{"formula": "BaSrLaRuO₆", "sg": "R3", "case": "+3% uniaxial strain along [11-20], other dimensions held", "xc": "r²SCAN", "remark": "not the ground state; without LO-TO splitting", "maximum zone-center phonon frequency (no LO-TO splitting) [cm^-1]": 702}
{"formula": "Cr3Si-type V₃As", "xc": "PBEsol+DMFT", "largest long-lived d-shell local moment in the paramagnetic state [Bohr magnetons]": 0.138, "max. instantaneous d moment [Bohr magnetons]": 1.856, "quasiparticle mass enhancement": 1.257}
{"formula": "barysilite Pb₈MnSi₆O₂₁", "xc": "r²SCAN+U", "298 K rms displacement ⟨u_c²⟩^(1/2) of oxygen atoms [Å]": 0.108, "rms thermal displacement of O atoms normal to the c axis at 298 K [Å]": 0.112}
{"formula": "LiInF₄", "sg": "Pbcn", "xc": "r²SCAN", "magnitude of e²qQ/h at the In site [MHz]": 111, "maximum indium nuclear quadrupole resonance (NQR) frequency [MHz]": 17.9}
{"formula": "orthorhombic chromium tetraboride (101) on tetragonal AlGaAs₂(001) [zincblende (100)]", "xc": "r²SCAN+rVV10", "remark": "this method failed a lab check: work of separation", "work of separation [J m-2]": 1.62}
{"formula": "Na₁₀Co₄O₉", "sg": "P1̄", "xc": "r²SCAN+U", "electron band mass [m0]": 0.66}
{"formula": "Sr₂ScGaS₅", "sg": "Cmc2₁", "case": "substitutional Li on the Sr site (Li_Sr), site 4a at 0 0.12 0", "xc": "HSE06", "(+/-) thermodynamic transition level above the valence band edge [eV]": 0.77, "(+/-) thermodynamic transition level below the conduction band edge [eV]": 2.16}
{"formula": "SrCa₃Fe₄Sn₁₂", "sg": "Pm3̄n", "xc": "r²SCAN", "volumetric mass density [g/cm3]": 6.58, "cohesive energy (E_coh) [eV/atom]": 3.49, "D(EF) [per eV per atom]": 0.422}
{"formula": "NiPt₃", "sg": "Cmmm", "xc": "r²SCAN", "site-resolved magnetic moment (Ni) [Bohr magnetons]": 1.13}
{"formula": "PbCd₂Se₂S", "sg": "Cm", "xc": "rev-vdW-DF2", "average volume per atom [A^3/atom]": 31.4}
{"formula": "Sb₂Te₅", "sg": "C2/m", "xc": "r²SCAN + spin-orbit coupling", "remark": "The undoped crystal's own electrons and holes change the coefficient by 10 μV/K or more up to 10¹⁹ per cm³ at 600 K and up to 10¹⁹ at 900 K, and the second set's often at heavier doping and lower temperature too. Those values, of which some even have their sign reversed, hang on the gap, and on giving electrons and holes the same relaxation time. r2SCAN usually makes a gap too narrow. HSE06 gives these bands a gap of 0.49 eV", "intrinsic carrier concentration at 300 K [cm⁻³]": 2.1e+16, "intrinsic carrier concentration at 600 K [cm⁻³]": 1.4e+18, "intrinsic carrier concentration at 900 K [cm⁻³]": 8.3e+18}
{"formula": "paramontroseite VO₂", "sg": "Pnma", "xc": "r²SCAN+U", "ε1 at 633 nm": 2.2, "dielectric loss factor ε″ at 633 nm wavelength": 1.8}